{"formula": "CaN2Sn", "sg": "R-3m", "case": "wavelength: 355, thickness: 2000, diameter: 50, bias: 3, gap: HSE06, bands: semilocal, electron mobility: 240, hole mobility: 68, shift: 0.3", "xc": "a device simulation on DFT inputs", "remark": "with an input set by hand", "photodiode electron mobility μ_n [cm² V⁻¹ s⁻¹]": 240.0}
{"formula": "MgSe3Zn2", "sg": "Cc", "xc": "AMSET (on r2SCAN's bands)", "photodiode electron mobility μ_n [cm² V⁻¹ s⁻¹]": 295.1, "photodiode hole mobility μ_h [cm² V⁻¹ s⁻¹]": 24.5}
{"formula": "ordered Mg0.5Zn0.5O", "sg": "Pmc21", "xc": "AMSET (on r2SCAN's bands)", "photodiode electron mobility μ_n [cm² V⁻¹ s⁻¹]": 157.7, "photodiode hole mobility μ_h [cm² V⁻¹ s⁻¹]": 4.9}
{"formula": "As2MgSi", "sg": "P-42c", "case": "wavelength: 850, thickness: 600, diameter: 5, bias: 1.2, gap: HSE06, bands: hse06", "xc": "AMSET (on HSE06's bands)", "photodiode electron mobility μ_n [cm² V⁻¹ s⁻¹]": 801.5, "photodiode hole mobility μ_h [cm² V⁻¹ s⁻¹]": 267.2}